First-principles data

Q: What does DFT-LDA give for Ir incorporated on the Sn sublattice in LiNbO3-type zinc metastannate (sublattice concentration 1/8)?
A: The net spin moment of the cell is 0.999 μB and the largest spin moment on one atom is 0.601 μB.

Task: estimate the r2SCAN+rVV10 result for a neutral vacancy on the S sublattice in barium hafnium sulfide in R-3c (30-atom supercell) (remark: doubtful).
Answer: net spin moment of the cell 0.437 μB and largest spin moment on one atom 0.031 μB